First-principles data

When LaCu4Al2 (I4/mmm) is calculated with DFT (r2SCAN), the unscreened Drude ħω_p is 4.78 eV, the lowest unscreened intraband plasma energy over electric-field directions is 4.53 eV, the lowest bulk plasmon energy is 13.77 eV, the quasi-static Q_LSPR (−ε_1/ε_2) at 633 nm is 0.02, the α_s (opaque sample) is 39 % and the luminous transmittance of a 10 nm thick film is 19 %.
When Ba4HfO6 (R-3c) (at 600 K) is calculated with DFT (r2SCAN), the 50% quantile of the κ_L-weighted phonon frequency distribution for a 100 nm grain size is 56 cm⁻¹ and the 90% quantile of the κ_L-weighted phonon frequency distribution for a 100 nm grain size is 242 cm⁻¹.
We ran DFT (r2SCAN) on Ni6GaAl (P4/mmm) and found that its plasma frequency ω_p is 4.11 eV, its r.m.s. Fermi speed is 3.80 ×10⁵ m/s, its ρλ is 12.6 ×10⁻¹⁶ Ω m², its smallest principal plasma frequency is 3.96 eV, its largest intraband plasma frequency is 4.19 eV and its ρλ along the most favorable axis is 12.3 ×10⁻¹⁶ Ω m².
When CaO2 (C2/c) (-3% biaxial strain in the (001) plane) is calculated with DFT-LDA, the average volume per atom is 11.3 A^3/atom.
When the barium germanide Ba7Ge6 (Pnma) is calculated with hybrid DFT (HSE06), the computed band-gap energy is 0.00 eV.
We ran hybrid DFT (HSE06) on Sc3Sb2Se (Immm) (-3.6% uniaxial strain along [100]) and found that its average DOS within approximately ±0.2 eV of the Fermi level is 0.293 states/eV per atom, its elastic strain energy is 9.960 meV per atom and its uniaxial stress σ (positive in tension) is -3.776 GPa.
We ran DFT (r2SCAN) on HfNbCr (Imma) and found that its maximum integrated spin magnetization within an atomic sphere is 2.40 μB and its E(best non-AM order) − E(best AM order) is -21 meV per magnetic atom.
We ran DFT (r2SCAN) on NdIrGe (Pnma) (remark: 4f levels left out) and found that its computed fundamental gap including spin–orbit effects is 0.00 eV.
We ran hybrid DFT (HSE06) on the sodium cadmium gallium oxide NaCd2GaO4 (I-42m) and found that its average volume per atom is 14.7 A^3/atom.
We ran DFT (r2SCAN) on the (010) face of titanium molybdenum carbide Ti2MoC2 (C2/m) (terminated by Ti2MoC2 over Ti2MoC2) and found that its outward displacement of the outermost Ti atoms relative to the slab centre is -0.11 Å, its outward displacement of the outermost Mo atoms relative to the slab centre is -0.20 Å and its outward displacement of the outermost C atoms relative to the slab centre is 0.06 Å.
When Ti2NbAg4Au2In (P4/mmm) is calculated with DFT (r2SCAN), the computed band-gap energy is 0.00 eV.
We ran HSE06+BSE on the sodium lithium selenide NaLiSe (P42/mmc) and found that its BSE refractive index at 589 nm is 2.418.
We ran HSE06+SOC on electron carriers in La2Ag2O2TeSe (P4mm) and found that its Seebeck coefficient S at T = 900 K and doping concentration 1e+18 cm⁻³ is -489 μV K⁻¹, its Seebeck coefficient S at T = 900 K and doping concentration 1e+19 cm⁻³ is -295 μV K⁻¹ and its Seebeck coefficient S at T = 900 K and doping concentration 1e+20 cm⁻³ is -130 μV K⁻¹.
When the rubidium barium tantalum oxide RbBa2TaO5 (Immm) is calculated with evGW0@r²SCAN, the computed minimum direct band gap is 4.843 eV.
We ran DFT (r2SCAN) on Ba2IrGa6 (P-3m1) and found that its Ga NQCC (absolute value) is 43.9 MHz and its maximum gallium nuclear quadrupole resonance (NQR) frequency is 22.0 MHz.
We ran DFT (r2SCAN) on Mg2Cu6Ga5 (Pm-3) and found that its average Bader charge of Mg is 1.60 e, its average Bader charge of Cu is -0.46 e and its average Bader charge of Ga is -0.09 e.
We ran hybrid DFT (HSE06) on N at an interstitial site (N_i) in amorphous HfO2 (remark: this method missed its lab check; a learned potential made the glass; only 2 of 6 sites gave a value) and found that its standard deviation over sites of the vertical charge transition level above the VBM, charge +1 to 0 is 0.17 eV.
When K2Zn3(SeO3)4 (C2/c) is calculated with DFT (r2SCAN), the average Bader volume per K atom is 20.4 Å3, the average Bader volume per Zn atom is 10.6 Å3, the average Bader volume per Se atom is 16.2 Å3 and the average Bader volume per O atom is 16.5 Å3.
We ran HSE06+SOC on electron carriers in wurtzite-stannite Cu2MgSiS4 and found that its largest ratio of power factor to scattering time at room temperature is 12 ×10¹⁰ W/(m K² s), its largest ratio of power factor to scattering time at 600 K is 32 ×10¹⁰ W/(m K² s) and its largest ratio of power factor to scattering time at 900 K is 49 ×10¹⁰ W/(m K² s).
We ran DFT (r2SCAN) on the lanthanum iron carbide La3FeC4 (C2/m) and found that its single-crystal elastic constant C44 is 53.1 GPa, its single-crystal elastic constant C55 is 41.9 GPa, its single-crystal elastic constant C66 is 17.6 GPa, its single-crystal elastic constant C15 is -36.1 GPa, its single-crystal elastic constant C25 is 12.7 GPa and its single-crystal elastic constant C35 is 16.1 GPa.
When TcOF2 (Pnna) is calculated with DFT (r2SCAN), the technetium electric field gradient (V_zz) is 7.73 ×10²¹ V/m², the electric field gradient asymmetry η at the technetium nucleus is 0.24, the Tc NQCC (absolute value) is 24.1 MHz, the maximum technetium nuclear quadrupole resonance (NQR) frequency is 4.00 MHz, the oxygen electric field gradient (V_zz) is 6.60 ×10²¹ V/m² and the electric field gradient asymmetry η at the oxygen nucleus is 0.88.
When wurtzite GaN (P63mc) is calculated with a calculation of effective masses (r²SCAN on HSE06's structure, without spin-orbit coupling), the DOS effective mass of electrons m_de is 0.19 m_0, the hole DOS mass is 2.54 m_0, the average effective mass of holes is 1.52 m_0, the smallest vertical gap to the next band up among states near the conduction band edge is 2.37 eV, the smallest principal value of the conduction-band effective mass tensor is 0.18 m_0 and the effective electron mass m_n* in the direction of largest mass is 0.20 m_0. When it is measured, the hole mass is 0.8 m_e (wurtzite, approximate) and the electron mass is 0.2 m_e (wurtzite, 300 K).
When LuGa (Cmcm) is calculated with DFT (r2SCAN), the Ga NQCC (absolute value) is 12.9 MHz and the maximum gallium nuclear quadrupole resonance (NQR) frequency is 7.28 MHz.
When Zr2Sb (C2/m) is calculated with DFT (r2SCAN), the density of states at the Fermi level with spin-orbit coupling is 0.53 per eV per atom.
We ran r²SCAN+rVV10 with HSE06 band edges on the Ru(0001)/CaTiO3(001) (orthorhombic perovskite type) interface and found that its barrier height Φ_Bn is 0.31 eV.
When the thallium magnesium ruthenium fluoride TlMgRuF6 (Cm) is calculated with hybrid DFT (HSE06), the computed band-gap energy is 2.67 eV.
We ran hybrid DFT (HSE06) on the magnesium manganese tantalum oxide Mg2MnTa2O8 (C2/c) and found that its magnitude of the largest Mn magnetic moment within atomic spheres is 4.23 μB.
When Ta2WS6 (C2/m) is calculated with r²SCAN+rVV10, the Ta-5d N(E_F) per eV per Ta atom is 0.39, the W-5d N(E_F) per eV per W atom is 0.84 and the S-3p N(E_F) per eV per S atom is 0.15.
When a neutral Mg vacancy (VMg) in MgYHgTl intermetallic (F-43m) (32-atom cell) is calculated with hybrid DFT (HSE06), the computed energy gap between occupied and unoccupied states is 0.000 eV.
We ran r²SCAN+rVV10 on BaCdSbH (P4/nmm) and found that its single-crystal elastic constant C11 is 91.6 GPa, its single-crystal elastic constant C12 is 17.9 GPa, its single-crystal elastic constant C13 is 26.6 GPa, its single-crystal elastic constant C33 is 35.3 GPa, its single-crystal elastic constant C44 is 26.2 GPa and its single-crystal elastic constant C66 is 19.8 GPa.
We ran hybrid DFT (HSE06) on Ag5Sn intermetallic (P-62m) (+1% biaxial strain in the (0001) plane) and found that its average volume per atom is 18.8 A^3/atom.
We ran r²SCAN+rVV10 on a neutral Cr vacancy (VCr) (4-fold site) in rubidium chromium chloride RbCrCl3 (P-1) (30-atom cell) (remark: not the ground state) and found that its total magnetic moment per cell is 18 μB and its largest local spin magnetic moment μ_spin is 3.578 μB.